First-principles data

Sc6CoSb2 (space group P-62m, No. 189) by r2SCAN → field gradient Vzz (Co) 2.87 ×10²¹ V/m², field gradient's asymmetry (Co) 0.00, quadrupole coupling size (Co) 29.2 MHz, highest NQR line (Co) 6.26 MHz, field gradient Vzz (Sb) -1.26 ×10²¹ V/m², field gradient's asymmetry (Sb) 0.00
K3Cr(OH)6 (space group R-3c, No. 167) by r2SCAN+U → field gradient Vzz (H) 4.60 ×10²¹ V/m², field gradient's asymmetry (H) 0.02, quadrupole coupling size (H) 0.318 MHz, highest NQR line (H) 0.240 MHz
C14H8Cl2N2O2 (space group P21/c, No. 14) by r2SCAN+rVV10 → field gradient Vzz (O) -14.0 ×10²¹ V/m², field gradient's asymmetry (O) 0.23, quadrupole coupling size (O) 8.67 MHz, highest NQR line (O) 2.58 MHz, field gradient Vzz (N) -10.9 ×10²¹ V/m², field gradient's asymmetry (N) 0.36
WSi (space group P213, No. 198) by r2SCAN → field gradient Vzz (W) -6.82 ×10²¹ V/m², field gradient's asymmetry (W) 0.00, field gradient Vzz (Si) -3.31 ×10²¹ V/m², field gradient's asymmetry (Si) 0.00
Ca9CdO10 (space group C2/m, No. 12) by r2SCAN → field gradient Vzz (Cd) 0.38 ×10²¹ V/m², field gradient's asymmetry (Cd) 0.30
Ti3Nb3Al2 (space group Pmmm) by r2SCAN → field gradient Vzz (Al) -0.94 ×10²¹ V/m², field gradient's asymmetry (Al) 0.33, quadrupole coupling size (Al) 3.33 MHz, highest NQR line (Al) 0.979 MHz
Zn3Sb2 (space group P-421m, No. 113) by r2SCAN → field gradient Vzz (Sb) -3.73 ×10²¹ V/m², field gradient's asymmetry (Sb) 0.58, quadrupole coupling size (Sb) 49.0 MHz, highest NQR line (Sb) 13.9 MHz
Ti3NiIr2InAl2 (space group Amm2, No. 38) by r2SCAN → field gradient Vzz (Ni) 0.60 ×10²¹ V/m², field gradient's asymmetry (Ni) 0.34, quadrupole coupling size (Ni) 2.34 MHz, highest NQR line (Ni) 1.19 MHz, field gradient Vzz (In) 9.14 ×10²¹ V/m², field gradient's asymmetry (In) 0.35
CrSBr (space group Pmmn, No. 59) by r2SCAN+rVV10 → field gradient Vzz (Cr) 1.64 ×10²¹ V/m², field gradient's asymmetry (Cr) 0.57, quadrupole coupling size (Cr) 5.95 MHz, highest NQR line (Cr) 3.13 MHz, field gradient Vzz (S) -2.17 ×10²¹ V/m², field gradient's asymmetry (S) 0.78
PoO(SeO3) (space group Ima2) by r2SCAN → field gradient Vzz (Po) -58.1 ×10²¹ V/m², field gradient's asymmetry (Po) 0.36, field gradient Vzz (Se) -36.0 ×10²¹ V/m², field gradient's asymmetry (Se) 0.05
MnV2Se4 (space group C2/m, No. 12) by r2SCAN → field gradient Vzz (Mn) -1.67 ×10²¹ V/m², field gradient's asymmetry (Mn) 0.28, quadrupole coupling size (Mn) 13.3 MHz, highest NQR line (Mn) 3.93 MHz, field gradient Vzz (V) 2.97 ×10²¹ V/m², field gradient's asymmetry (V) 0.15
NiAlON (space group P4/nmm, No. 129) by r2SCAN → field gradient Vzz (N) -0.58 ×10²¹ V/m², field gradient's asymmetry (N) 0.00, quadrupole coupling size (N) 0.287 MHz, highest NQR line (N) 0.215 MHz
SrMgCu2H6 (space group C2/c, No. 15) by r2SCAN → field gradient Vzz (Sr) 3.60 ×10²¹ V/m², field gradient's asymmetry (Sr) 0.25, quadrupole coupling size (Sr) 26.5 MHz, highest NQR line (Sr) 4.40 MHz, field gradient Vzz (Mg) -1.55 ×10²¹ V/m², field gradient's asymmetry (Mg) 0.39
La2IrPd3Ga4 (space group P-4m2, No. 115) by r2SCAN → field gradient Vzz (La) -1.94 ×10²¹ V/m², field gradient's asymmetry (La) 0.90, quadrupole coupling size (La) 9.68 MHz, highest NQR line (La) 1.89 MHz
NiGeF6 (space group R-3, No. 148) by r2SCAN+U → field gradient Vzz (Ni) -0.21 ×10²¹ V/m², field gradient's asymmetry (Ni) 0.00, quadrupole coupling size (Ni) 0.839 MHz, highest NQR line (Ni) 0.420 MHz, field gradient Vzz (Ge) -0.42 ×10²¹ V/m², field gradient's asymmetry (Ge) 0.00
PbZnIn2Br6 (space group R-3, No. 148) by r2SCAN+rVV10 → field gradient Vzz (Pb) 8.81 ×10²¹ V/m², field gradient's asymmetry (Pb) 0.00, field gradient Vzz (Zn) 0.157 ×10²¹ V/m², field gradient's asymmetry (Zn) 0.00, quadrupole coupling size (Zn) 0.463 MHz, highest NQR line (Zn) 0.139 MHz
RbMgVO4 (space group F-43m, No. 216) by r2SCAN → field gradient Vzz (Rb) 0.00 ×10²¹ V/m², field gradient Vzz (Mg) 0.00 ×10²¹ V/m², field gradient Vzz (V) 0.00 ×10²¹ V/m², field gradient Vzz (O) 1.90 ×10²¹ V/m², field gradient's asymmetry (O) 0.00, quadrupole coupling size (O) 1.18 MHz
ZrP2 (space group I4/mcm, No. 140) by r2SCAN → field gradient Vzz (Zr) -2.23 ×10²¹ V/m², field gradient's asymmetry (Zr) 0.00, quadrupole coupling size (Zr) 9.49 MHz, highest NQR line (Zr) 2.85 MHz, field gradient Vzz (P) 5.83 ×10²¹ V/m², field gradient's asymmetry (P) 0.50
Ba3Pb2ThO9 (space group P-3m1, No. 164) by r2SCAN → field gradient Vzz (Pb) 3.69 ×10²¹ V/m², field gradient's asymmetry (Pb) 0.00, field gradient Vzz (Th) -16.4 ×10²¹ V/m², field gradient's asymmetry (Th) 0.00, quadrupole coupling size (Th) 1234 MHz, highest NQR line (Th) 370 MHz
Sr2Pd2Au15 (space group R-3m) by r2SCAN → field gradient Vzz (Sr) 1.87 ×10²¹ V/m², field gradient's asymmetry (Sr) 0.00, quadrupole coupling size (Sr) 13.8 MHz, highest NQR line (Sr) 2.30 MHz, field gradient Vzz (Pd) 3.02 ×10²¹ V/m², field gradient's asymmetry (Pd) 0.00
MgAu5Ga (space group P4/mmm) by r2SCAN → field gradient Vzz (Mg) 0.01 ×10²¹ V/m², field gradient Vzz (Ga) 3.07 ×10²¹ V/m², field gradient's asymmetry (Ga) 0.00, quadrupole coupling size (Ga) 12.7 MHz, highest NQR line (Ga) 6.34 MHz
AgSn2TeSe2 (space group Cmc21) by r2SCAN+rVV10 → field gradient Vzz (Se) -14.8 ×10²¹ V/m², field gradient's asymmetry (Se) 0.45
W3Te4 (space group R-3, No. 148) by r2SCAN+rVV10 → field gradient Vzz (W) 9.57 ×10²¹ V/m², field gradient's asymmetry (W) 0.40
ordered Ga0.25Al0.75Sb (space group P-43m, No. 215) by r2SCAN+rVV10 → field gradient Vzz (Ga) 0.00 ×10²¹ V/m², field gradient Vzz (Al) 0.00 ×10²¹ V/m², field gradient Vzz (Sb) 6.49 ×10²¹ V/m², field gradient's asymmetry (Sb) 0.00, quadrupole coupling size (Sb) 85.1 MHz, highest NQR line (Sb) 25.5 MHz